Computed values

compound, space group, system, method, remark, result
K5PuO6, C2/m, -, DFT (r2SCAN), -, size of the spin moment per plutonium atom with spin-orbit interaction included 1.11 μ_B; total spin magnetic moment with spin-orbit coupling 0.97 μB per formula unit
MnNdOP, "P4/nmm, no. 129", "(102) surface plane, outermost layer MnO, subsurface P", DFT (r2SCAN), 4f levels left out, calculated band gap at the surface 0.65 eV
GaZn2Zr, "P4/mmm, no. 123", -, DFT (r2SCAN), -, small-sphere absorption in water over the 400–700 nm range 11 μm²/μm³; small-sphere absorption in water over the 700–1350 nm range 7.5 μm²/μm³
Ga3Ir, "P4_2/mnm, no. 136", "(001) surface plane, outermost layer Ga, subsurface half a plane of Ga and IrGa, from the bulk band edges", DFT (r2SCAN), -, surface EA 4.09 eV
Sr2SnO4, P42/ncm, -, r²SCAN+rVV10, -, volume per atom 14.7 Å3/atom
BiNi2Sc5, "I4/mcm, no. 140", -, DFT (r2SCAN), -, elastic constant C11 88.5 GPa; elastic constant C12 46.6 GPa; elastic constant C13 54.6 GPa; elastic constant C33 52.2 GPa; elastic constant C44 43.3 GPa; elastic constant C66 6.6 GPa
SrHf7O15, P-1, -, DFT (r2SCAN), -, elastic constant C44 67.3 GPa; elastic constant C55 62.0 GPa; elastic constant C66 122 GPa; elastic constant C14 5.5 GPa; elastic constant C15 -26.8 GPa; elastic constant C16 0.7 GPa
BiLaPd6, "P4/mmm, no. 123", "(001) surface plane, outermost layer 2 Pd, subsurface LaPd", DFT (r2SCAN), -, vacuum work function 4.77 eV
P-4m2 InGaAs2(100) [zincblende (110)] on R-3m RbTbSe2(10-14), -, -, r²SCAN+rVV10, -, interface separation energy 0.57 J/m2; shortest nearest-neighbor distance across the interface 2.76 Å; interfacial dipole energy 1.02 eV
RbFePaO5, C2/c, -, r²SCAN+U, -, density-of-states mass of conduction electrons 0.98 m_e; effective density of states for electrons at room temperature 2.4e+19 cm⁻³; energy of the next same-spin conduction band above the lowest conduction band 0.43 eV; effective hole mass 3.7 m_e; hole DOS effective mass 3.5 m_e; effective density of states at the valence band edge at room temperature 1.7e+20 cm⁻³
CsBaScBr6, P-31c, -, r²SCAN+rVV10, -, magnitude of CQ(Ba) 33.7 MHz; Ba NQR frequency ν_NQR (highest line) 16.9 MHz; Vzz at the Sc nucleus -0.32 ×10²¹ V/m²; asymmetry parameter of the electric field gradient at Sc 0.00; magnitude of CQ(Sc) 1.70 MHz; Sc NQR frequency ν_NQR (highest line) 0.363 MHz
GePbSn, "P3m1, no. 156", -, DFT (r2SCAN), -, K0 42 GPa